Calculations on BaIr2Sn2 in I4/mmm with r²SCAN yield an electrons per atom (filled shells, Sn 5p) of 2.9 and a band centre from the Fermi level (filled shells, Sn 5p) of -3.39 eV.
With r²SCAN, we obtain for Y2TiAl3 in R-3m an electrons per atom (filled shells, Y 4d) of 2.1, a band centre from the Fermi level (filled shells, Y 4d) of -1.71 eV, an electrons per atom (filled shells, Ti 3d) of 2.8, a band centre from the Fermi level (filled shells, Ti 3d) of -1.05 eV, an electrons per atom (filled shells, Al 3p) of 2.4 and a band centre from the Fermi level (filled shells, Al 3p) of -2.49 eV.